Computed values

compound, space group, theory, magnetic moment [μB per atom]
C10H30N4NiO6, P-1, r²SCAN+rVV10, 0.0
MgIn2, I4/mmm, r²SCAN, 0.0
Nb3 O6 Sn1, "P6_3/mcm, No. 193", r²SCAN, 0.0
Cr2FeGaN, P4/mmm, r²SCAN, 1.5
vanadium diselenide, "C2/m, No. 12", r²SCAN+rVV10, 0.4
garnet-type Sr3Y2Ge3O12, -, r²SCAN, 0.0
Bi1 Cl6 Mn1 Na1, "P-31c, No. 163", r²SCAN+U+rVV10, 0.0
Ta2NbC2N, P63/mmc, r²SCAN, 0.0
rutile VO2, P42/mnm, AM05, 0.3
ScCrSi, P4/nmm, r²SCAN, 0.0
Eu2 Ge3 Li1, "Pnnm, No. 58", r²SCAN, 0.0
Ir1 Mn3 Zr4, "P2/m, No. 10", r²SCAN, 0.0